1. Rb2Ba2O3 in I213: DFT-r2SCAN net magnetic moment per f.u. 0.00 μ_B
2. AlSiS3 in C2/m: optB86b-vdW net magnetic moment per f.u. 0.00 μ_B
3. HgZnSe2 in I-42d: DFT-r2SCAN net magnetic moment per f.u. 0.00 μ_B
4. Co4NiPt4Cu in Cm: DFT-PBEsol (remark: another spin order may be lower) net magnetic moment per f.u. 9.15 μ_B